InMg2CuS4 [I-42m, No. 121] by r²SCAN → temperature coefficient of the valence band edge at 300 K (fixed lattice) 0.22 meV/K, zero-point renormalization of the valence band maximum at fixed lattice parameters 69 meV, fixed-lattice ΔE_VBM(300 K) 112 meV
calcite-type AlBO3 by r²SCAN → temperature derivative of the conduction band minimum energy at 300 K without thermal expansion -0.19 meV/K, ZPR_c at fixed lattice constants -352 meV, conduction band edge shift at 300 K (fixed lattice) -370 meV